{"formula": "Gd4Si3S12", "sg": "P21/c", "expt.": "density = 4.185 g/cm³ (monoclinic, single crystal, calculated from X-ray cell)", "xc": "r2SCAN", "ρ_calc [g/cc]": 4.08, "E_compound − E_competing phases [meV atom⁻¹]": -23, "energy of cohesion [eV/atom]": 5.07}